Calculated properties

Crystal, Space group, Theory, Intraband plasma frequency [eV], √⟨v_F²⟩ [×10⁵ m/s], Product of resistivity and mean free path [×10⁻¹⁶ Ω m²], Lowest plasma frequency ωp [eV], Maximum plasma frequency [eV], Product of resistivity and electron mean free path along the most favourable axis [×10⁻¹⁶ Ω m²]
LaZnSn, P-6m2, r2SCAN meta-GGA, 2.41, 2.94, 28.9, 1.28, 2.81, 21.4